First-principles data

Q: What does SCAN give for As2BaSb (No. 12) (remark: doubtful: it includes the strain energy of another functional's geometry)?
A: The heat of formation is -0.68 eV atom⁻¹.